Calculated properties

In$_4$Zn$_3$MgBa$_2$ (P$\bar{4}$m2) was studied in DFT-r2SCAN, where its interband ε2 (3 eV) equals 12 and its interband ε2 (5 eV) equals 4.1.